Simulation summary

Bi2PdZrO6 (space group C2) | DFT-r2SCAN | hole mass (along b): 1.1 m_e | hole mass (along c): 1.8 m_e | hole mass (normal to the bc plane): 2.5 m_e
Be₂SeTe (space group I-42d), arsenic substituting for selenium, in the growth regime where the defect forms most readily | r2SCAN with HSE06 band edges | formation energy with Fermi level at valence band top (charge +1): 1.25 eV | formation energy with Fermi level at valence band top (charge 0): 0.85 eV | formation energy with Fermi level at valence band top (charge -1): 1.57 eV